First-principles data

Calculations on AgLaSnTe$_{3}$ [P2$_{1}$/m] with HSE06 + SOC yield a thermopower S (undoped, best-conducting direction, 600 K) of 380 μV/K, a thermopower S (undoped, best-conducting direction, 900 K) of 176 μV/K, a thermoelectric power of the undoped crystal along its second-best conducting axis at 600 K of 520 μV/K, a thermoelectric power of the undoped crystal along its second-best conducting axis at 900 K of 366 μV/K and a 600 K undoped thermopower along the axis of third-highest σ of -252 μV/K.